DFT results

r²SCAN+rVV10 gives LaSeCl [Pnma, no. 62] an electron mass (along b) of 0.58 m_e, an electron mass (along a) of 0.64 m_e and an electron mass (along c) of 0.77 m_e.
r²SCAN gives LiNdP4O12 (lithium neodymium tetraphosphate) [C2/c, no. 15] (600 K) a lattice thermal conductivity (a) of 1.8 W/(m K), a lattice thermal conductivity (b) of 1.9 W/(m K) and a lattice thermal conductivity (c) of 1.7 W/(m K).
r²SCAN+rVV10 predicts that GaSnBrCl4 [C2/m, no. 12] has a nearest neighbours (Ga–Cl) of 2.17 Å and a nearest neighbours (Sn–Br) of 2.72 Å.
SevenNet-l3i5+D3(BJ) (machine-learned potential) predicts that CsIF [I4/mmm, no. 139] has a shear modulus (Hill average) of 5.82 GPa, a Young's modulus (Hill average) of 15.64 GPa, an elastic constant C11 of 21.32 GPa, an elastic constant C12 of 11.49 GPa, an elastic constant C13 of 12.86 GPa and an elastic constant C33 of 39.12 GPa.
r²SCAN gives Mg2Ni3Si2 [Pmma, no. 51] a plasma frequency of 3.44 eV, a rms Fermi velocity of 4.06 ×10⁵ m/s, a resistivity times mean free path of 18.3 ×10⁻¹⁶ Ω m², a lowest plasma frequency of 2.56 eV, a highest plasma frequency of 3.95 eV and a resistivity times mean free path along best axis of 14.7 ×10⁻¹⁶ Ω m².
r²SCAN+U predicts that NiTa2O6 (nickel tantalate) [P321, no. 150] (600 K) has a median free path (heat carriers) of 37 nm, a median speed (heat carriers) of 2.9 km/s and a median lifetime (heat carriers) of 12 ps.
HSE gives a statistically disordered mixed crystal of Bi0.9Lu0.1VO4 [I41/a, no. 88] a theoretical band gap with spin-orbit coupling of 3.19 eV, a theoretical least direct gap of 3.44 eV, a theoretical gap bowing of 1.42 eV and a bowing with spin-orbit coupling of 1.55 eV.
r²SCAN predicts that Ti2FeAl2 [I41/amd] has a sunlight absorbed by an opaque piece of 41 %, a daylight through a 10 nm film of 19 %, a width of hyperbolic range of 0.00 eV and a mean interband ε2 from 800 to 2500 nm of 39.
G0W0 from r²SCAN predicts that ScTi3Zn4 [Im-3m, no. 229] (start: r²SCAN) has a lifetime of electrons at 2 eV by G0W0 of 2.8 fs, an inelastic mean free path of electrons at 2 eV by G0W0 of 0.8 nm, a lifetime of holes at 2 eV by G0W0 of 2.5 fs, an inelastic mean free path of holes at 2 eV by G0W0 of 1.6 nm and an inelastic mean free path of electrons at 5 eV by G0W0 of 0.5 nm.
r²SCAN gives a neutral Zr vacancy in CaZrO3 [R3c] (Zr-rich) a change of net moment of 0.0 μB.
r²SCAN predicts that Ba2In4Ga3Sn [P-4m2, no. 115] has a volume of 27.6 Å³ per atom.
r²SCAN+rVV10 gives C4H11ClSi [Pna21, no. 33] a bulk modulus of 8 GPa.
QSGW predicts that In2GeTe [I-42d, no. 122] has a theoretical band gap of 0.61 eV.
r²SCAN gives YZrRhIr [P4mm, no. 99] a permittivity at 633 nm (ε1) of -0.83 and a permittivity at 633 nm (ε2) of 14.
r²SCAN gives MoCrPd6 [P4/mmm, no. 123] a mean Bader basin volume (Mo) of 13.3 Å³, a mean Bader basin volume (Cr) of 11.2 Å³ and a mean Bader basin volume (Pd) of 15.7 Å³.
r²SCAN+rVV10 gives ordered Mg0.2Cd0.8Se [R3m, no. 160] an electron density of states mass of 0.12 m_e, an effective density of conduction states at 300 K of 1.1e+18 per cm³, a distance to the next conduction band of 1.12 eV, a hole mass of 1.1 m_e, a hole density of states mass of 2.0 m_e and an effective density of valence states at 300 K of 7e+19 per cm³.
r²SCAN + spin-orbit coupling predicts that CaLa3Ni14 [R3m, no. 160] has a magnetic anisotropy constant of 0.051 MJ/m³, a magnetic anisotropy energy of 0.0082 meV per magnetic atom and a spin magnetisation of 0.15 T.
r²SCAN predicts that V2C (divanadium carbide) [Pbcn, no. 60] has a mean interband ε2 from 800 to 2500 nm of 45.
GGA-PBEsol predicts that CoCu3 [Cmcm, no. 63] (90° spiral spin structure) has a mean distance to the nearest neighbour of 2.438 Å.
r²SCAN+U gives Sr2AlV11O22 [Amm2, no. 38] a hole mass (along c) of 7.7 m_e and a hole mass (along b) of 9.8 m_e.
HSE gives BaSO3 (barium sulfite) [Pm, no. 6] a theoretical least direct gap of 6.13 eV and a theoretical band gap with spin-orbit coupling of 6.00 eV.
r²SCAN predicts that PtAgBi [F-43m, no. 216] has an elastic constant (C11) of 121 GPa, an elastic constant (C12) of 92.6 GPa and an elastic constant (C44) of 13.9 GPa.
MACE-MPA-0 (machine-learned potential) predicts that LiZrPdIn [P-43m, no. 215] (remark: without LO-TO splitting) has a top optical phonon of 411 cm⁻¹.
DD-RSH-CAM predicts that H vacancy in LiMg4Os2H13 [P63/mmc] (site 2b at 0 0 0.25) (remark: further charges may be stable) has a transition level above valence band (+1/0) of 3.91 eV, a transition level below conduction band (+1/0) of 1.90 eV, a transition level above valence band (0/-1) of 4.10 eV and a transition level below conduction band (0/-1) of 1.70 eV.
r²SCAN predicts that ordered ZnGa1.5Al3.5 [P2/m, no. 10] has an absorption of a small sphere in water (400 to 700 nm) of 2.8 μm²/μm³ and an absorption of a small sphere in water (700 to 1350 nm) of 0.81 μm²/μm³.
r²SCAN+U (on a learned potential's structures, which DFT didn't relax again where its forces were small, with any size correction from that potential's own relaxations) predicts that ZrVO4 [P2/c, no. 13] has a migration barrier for interstitial Cu along the easiest path of 0.515 eV.
HSE gives dysprosium on the copper site in barium copper oxide BaCu2O2 [I41/amd, #141] (remark: further charges may be stable; 4f levels left out) a transition level above valence band (+2/+1) of 1.61 eV, a transition level below conduction band (+2/+1) of 0.97 eV, a transition level above valence band (+1/0) of 2.08 eV and a transition level below conduction band (+1/0) of 0.51 eV.
r²SCAN+rVV10 predicts that BaPb8As6 [R-3, no. 148] has a theoretical band gap with spin-orbit coupling of 0.00 eV.
r²SCAN+rVV10 predicts that hexagonal Mg(10-10)/orthorhombic WP2(010) has a work of separation of 1.54 J/m², a shortest distance across of 2.40 Å and a contact potential of -1.31 eV.
r²SCAN+rVV10 gives the (11-20) surface of Rb6OBr4 [R-3c] a surface energy of 0.21 J/m².
r²SCAN predicts that La4Al2O9 [P21/c] has a theoretical band gap of 4.89 eV.
r²SCAN+rVV10 predicts that a (11-20) slab of Na2CdS2 [P3m1, no. 156] has a surface energy of 0.50 J/m².